- Hf3NbN4 [R-3m, #166]: r²SCAN, from the Fermi surface average unscreened plasma frequency 7.52 eV